DFT results

| Crystal | Symmetry | Functional | Calculated band gap with spin-orbit coupling [eV] |
|---|---|---|---|
| ordered Hf₀.₅Ti₀.₅Ir₃ | P4/mmm, #123 | r²SCAN | 0.00 |
| BiSb₇Te₁₂ | C2/m, #12 | r2SCAN+rVV10 | 0.18 |
| PdSiSb | P2₁/c, #14 | HSE06 | 0.00 |
| SnLa₆Te₅ | C2/m, #12 | r2SCAN+rVV10 | 0.00 |